{"formula": "Zr2N2O", "sg": "I4/mmm, tetragonal", "xc": "r²SCAN", "remark": "doubtful", "lattice thermal conductivity κL along c at 300 K [W/mK]": 15.14}
{"formula": "GeSi5", "sg": "I-4m2, tetragonal", "xc": "PBEsol", "remark": "doubtful", "lattice thermal conductivity κL along c at 300 K [W/mK]": 45.51}